Calculated properties

[DFT-PBEsol] SnSi3O8 (C2), (001) biaxial strain, ε∥ = +4.5%, ε⊥ = 0: ⟨σ∥⟩ (tension positive) = 1.458 GPa